## UOs2 intermetallic (P63/mmc)
r2SCAN results
Bader partial charge averaged over U sites: 1.39 e
Bader partial charge averaged over Os sites: -0.70 e

## thallium mercury neptunium iodide Tl2HgNpI6 (R3)
r²SCAN+U results
Bader partial charge averaged over Tl sites: 0.64 e
Bader partial charge averaged over Hg sites: 0.00 e
Bader partial charge averaged over Np sites: 1.94 e
Bader partial charge averaged over I sites: -0.54 e

## radium vanadium nitride RaVN2 (Cmce)
r2SCAN results
Bader partial charge averaged over Ra sites: 1.46 e
Bader partial charge averaged over V sites: 1.72 e
Bader partial charge averaged over N sites: -1.59 e

## zirconium iridium silicide Zr2IrSi (Amm2)
r2SCAN results
Bader partial charge averaged over Zr sites: 1.63 e
Bader partial charge averaged over Ir sites: -2.10 e
Bader partial charge averaged over Si sites: -1.16 e

## In4AsSe3 (I4/mmm)
r²SCAN+rVV10 results
Bader partial charge averaged over In sites: 0.89 e
Bader partial charge averaged over As sites: -0.83 e
Bader partial charge averaged over Se sites: -0.90 e

## Sc3IrGa3Sn2 (P-62m)
r2SCAN results
Bader partial charge averaged over Sc sites: 1.51 e
Bader partial charge averaged over Ir sites: -1.80 e
Bader partial charge averaged over Ga sites: 0.03 e
Bader partial charge averaged over Sn sites: -1.42 e

## C10H6O4 (P21/c)
r²SCAN+rVV10 results
Bader partial charge averaged over C sites: 0.39 e
Bader partial charge averaged over H sites: 0.13 e
Bader partial charge averaged over O sites: -1.17 e

## Fe5Ga3Sn2 intermetallic (Cmcm)
r2SCAN results
Bader partial charge averaged over Fe sites: 0.00 e
Bader partial charge averaged over Ga sites: 0.01 e
Bader partial charge averaged over Sn sites: 0.00 e

## hafnium indium boride Hf2InB (R-3m)
r2SCAN results
Bader partial charge averaged over Hf sites: 1.55 e
Bader partial charge averaged over In sites: -0.90 e
Bader partial charge averaged over B sites: -2.21 e

## Gd3CCl3 (I4132)
r2SCAN results
Bader partial charge averaged over Gd sites: 1.58 e
Bader partial charge averaged over C sites: -2.27 e
Bader partial charge averaged over Cl sites: -0.82 e

## ordered Na1.5Li0.5ThS3 (C2/m)
r2SCAN results
Bader partial charge averaged over Na sites: 0.87 e
Bader partial charge averaged over Li sites: 0.92 e
Bader partial charge averaged over Th sites: 2.37 e
Bader partial charge averaged over S sites: -1.38 e

## CsTl2SbO4 (Pmn21)
r²SCAN+rVV10 results
Bader partial charge averaged over Cs sites: 0.85 e
Bader partial charge averaged over Tl sites: 0.71 e
Bader partial charge averaged over Sb sites: 2.74 e
Bader partial charge averaged over O sites: -1.25 e

## NaPt2Ga2 intermetallic (P4/mbm)
r2SCAN results
Bader partial charge averaged over Na sites: 0.81 e
Bader partial charge averaged over Pt sites: -1.05 e
Bader partial charge averaged over Ga sites: 0.65 e

## C21H15FO2S (P21)
r²SCAN+rVV10 results
Bader partial charge averaged over C sites: 0.03 e
Bader partial charge averaged over H sites: 0.07 e
Bader partial charge averaged over O sites: -1.24 e
Bader partial charge averaged over S sites: 1.38 e
Bader partial charge averaged over F sites: -0.70 e

## Ir2ZnAl8 intermetallic (C2/m)
r2SCAN results
Bader partial charge averaged over Ir sites: -5.25 e
Bader partial charge averaged over Zn sites: -1.20 e
Bader partial charge averaged over Al sites: 1.54 e

## potassium strontium molybdenum oxide K3Sr2MoO6 (C2/m)
r²SCAN+U results
Bader partial charge averaged over K sites: 0.81 e
Bader partial charge averaged over Sr sites: 1.56 e
Bader partial charge averaged over Mo sites: 2.58 e
Bader partial charge averaged over O sites: -1.36 e

## TlAg3Cl2F6 (C2/m)
r2SCAN results
Bader partial charge averaged over Tl sites: 1.91 e
Bader partial charge averaged over Ag sites: 1.00 e
Bader partial charge averaged over Cl sites: -0.38 e
Bader partial charge averaged over F sites: -0.69 e

## CsPuO2(CO3) (P63/mmc)
r²SCAN+U results
Bader partial charge averaged over Cs sites: 0.91 e
Bader partial charge averaged over Pu sites: 2.53 e
Bader partial charge averaged over C sites: 2.35 e
Bader partial charge averaged over O sites: -1.16 e

## lithium thallium sulfide LiTlS2 (I-42d)
r2SCAN results
Bader partial charge averaged over Li sites: 0.88 e
Bader partial charge averaged over Tl sites: 0.96 e
Bader partial charge averaged over S sites: -0.92 e

## CaLa2Pd4Ga2 intermetallic (C2/m)
r2SCAN results
Bader partial charge averaged over Ca sites: 1.43 e
Bader partial charge averaged over La sites: 1.40 e
Bader partial charge averaged over Pd sites: -1.01 e
Bader partial charge averaged over Ga sites: -0.09 e

## Nb3PoCl7 (P63mc)
r²SCAN+rVV10 results
Bader partial charge averaged over Nb sites: 1.52 e
Bader partial charge averaged over Po sites: -0.21 e
Bader partial charge averaged over Cl sites: -0.62 e

## potassium uranium niobium chloride KUNb6Cl18 (R3)
r²SCAN+U results
Bader partial charge averaged over K sites: 0.91 e
Bader partial charge averaged over U sites: 2.16 e
Bader partial charge averaged over Nb sites: 1.39 e
Bader partial charge averaged over Cl sites: -0.63 e

## potassium sodium manganese iodide K3Na3MnI8 (R-3m)
r²SCAN+U+rVV10 results
Bader partial charge averaged over K sites: 0.82 e
Bader partial charge averaged over Na sites: 0.87 e
Bader partial charge averaged over Mn sites: 1.24 e
Bader partial charge averaged over I sites: -0.79 e

## C12H10ClIN2 (P-1)
r²SCAN+rVV10 results
Bader partial charge averaged over C sites: 0.14 e
Bader partial charge averaged over H sites: 0.11 e
Bader partial charge averaged over N sites: -0.90 e
Bader partial charge averaged over I sites: -0.72 e
Bader partial charge averaged over Cl sites: -0.24 e